Simulation summary

Formula & Symmetry & Method & Result \\
\hline
Pt₂WO₅ & R3̄m & r²SCAN & unit-cell volume (hexagonal axes) 745.4 Å³; number of formula units Z 6; volume per atom 15.53 Å³ \\
Ba₅Sb₂P₂ & Cc & r2SCAN+rVV10 & conventional cell volume 1311 Å³; number of formula units Z 4; volume per atom 36.42 Å³ \\